Calculated properties

1. monoclinic Na<sub>2</sub>LiVO<sub>4</sub> in Pc: r2SCAN meta-GGA magnetic moment per formula unit 0.00 μB
2. rhombohedral Sc<sub>2</sub>Zr<sub>5</sub>O<sub>13</sub> in R3: DFT (PBEsol) magnetic moment per formula unit 0.00 μB
3. Sc5NbZn4 in P4/mmm: r2SCAN meta-GGA magnetic moment per formula unit 0.00 μB
4. awaruite (FeNi<sub>3</sub>): DFT-LDA magnetic moment per formula unit 4.60 μB
5. trigonal Ba<sub>3</sub>Sr<sub>2</sub>Mn<sub>5</sub>O<sub>14</sub> in P-3m1: r2SCAN meta-GGA (remark: another spin order may be lower) magnetic moment per formula unit 16.99 μB
6. trigonal Ti<sub>2</sub>Mn<sub>3</sub>Sb in P-3m1: r2SCAN meta-GGA magnetic moment per formula unit 5.91 μB
7. LaCo2SbN in Cmcm: r2SCAN meta-GGA magnetic moment per formula unit 0.00 μB
8. monoclinic Hf<sub>3</sub>CrN<sub>4</sub> in C2/m: r2SCAN meta-GGA (remark: another spin order may be lower) magnetic moment per formula unit 1.52 μB